formula; space group; theory; result
Ti5Sn3; P63/mcm; r2SCAN; "conventional cell volume (Z = 2) 303.7 Å³; volume per atom 18.98 Å³"
Ta3Mo; Cmcm, #63; r2SCAN; "cell volume 277.7 Å³; number of atoms in the cell 16; volume per atom 17.36 Å³"
Mg6Zn4Se2TeS7; Pm, #6; PBEsol; "volume of the unit cell 453.8 Å³; number of atoms in the cell 20"
Na2MgH4; I4/mmm, #139; PET-OMat-S+D3(BJ) (machine-learned potential); "unit cell volume (14 atoms) 165.8 Å³; volume per atom 11.84 Å³"
zircon-type ScPO4; I41/amd; revPBE; "conventional cell volume 265.7 Å³; number of atoms in the cell 24"
ScMnPt2; P4/mmm, #123; MS1; "cell volume V 62.64 Å³; number of formula units Z 1"
Li4CuZnO4; Imm2; r2SCAN; "volume of the conventional unit cell 188.6 Å³; number of formula units Z 2; volume per atom 9.430 Å³"
Zr2VCo3Si3; Amm2; PET-OMat-S (machine-learned potential); "volume of the unit cell (Z = 2) 250.2 Å³; volume per atom 13.90 Å³"
D022 NbAl3; I4/mmm; r2SCAN; "unit cell volume (8 atoms) 125.8 Å³; volume per atom 15.72 Å³"
Cd3HgS3Se; Pm; vdW-DF3-opt2; "unit-cell volume 212.2 Å³; number of atoms in the cell 8"
ScInGa2O6; R3, #146; WC; unit cell volume (hexagonal axes, Z = 3) 330.5 Å³
C15 HfW2; Fd-3m; r2SCAN-L; "unit-cell volume 439.8 Å³; number of atoms in the cell 24; volume per atom 18.32 Å³"
TiAg2; P6/mmm, #191; r2SCAN; "cell volume (3 atoms) 50.93 Å³; volume per atom 16.98 Å³"
Mo3Ni; Cmmm, #65; LDA; "unit cell volume 110.1 Å³; number of atoms in the cell 8; volume per atom 13.77 Å³"
ordered Sr0.75Ca0.25Mg2; P3m1, #156; MACE-MPA-0 (machine-learned potential); cell volume (12 atoms) 367.9 Å³
BaBeS2; P3m1, #156; PBE; "volume of the conventional unit cell 105.7 Å³; number of formula units Z 1"
Cr2SeTe; P-6m2; PBEsol; "cell volume V (4 atoms) 76.54 Å³; volume per atom 19.13 Å³"
Pb2SSe; P4/mmm, #123; PBEsol; "conventional cell volume 108.4 Å³; number of formula units Z 1"
YInN2; R-3m; WC; cell volume (hexagonal axes, 12 atoms) 160.2 Å³
Hf4NbS8Te2; P3m1, #156; rVV10; "unit cell volume 355.8 Å³; number of formula units Z 1"
Hf2PdPt3; P4mm; PBEsol; "volume of the conventional unit cell 100.6 Å³; number of formula units Z 1"
Ba5(BO3)3(CN); C2221, #20; HSE06; "unit cell volume 1240 Å³; number of atoms in the cell 76"
AgNi2In; F-43m; MACE-MPA-0 (machine-learned potential); "unit cell volume 240.7 Å³; number of formula units Z 4"
RbScSbH; P3m1, #156; GAM; cell volume (4 atoms) 132.7 Å³
SiGe7; R3; Tersoff (force field); unit cell volume (hexagonal axes, 24 atoms) 494.9 Å³
tungsten pentoxide; C2/c, #15; r2SCAN; volume of the conventional unit cell (Z = 4) 326.8 Å³
Hf4Ta4MnFe7; P-43m, #215; r2SCAN; "unit-cell volume 236.2 Å³; number of atoms in the cell 16; volume per atom 14.76 Å³"
Ir6LiAl5; Cmmm, #65; PBEsol; conventional cell volume (Z = 2) 314.5 Å³
Ba3Sr2LaTe6; C2/m, #12; r2SCAN+rVV10; "unit cell volume 937.2 Å³; number of formula units Z 2; volume per atom 39.05 Å³"
ZrTc2Zn; Fm-3m, #225; PBEsol; "volume of the unit cell 245.3 Å³; number of formula units Z 4"
AuSnBi; I4mm, #107; rev-vdW-DF2; "unit cell volume 151.3 Å³; number of atoms in the cell 6"
CaSm2BeO5; P212121, #19; HSE06; "volume of the unit cell 424.1 Å³; number of formula units Z 4"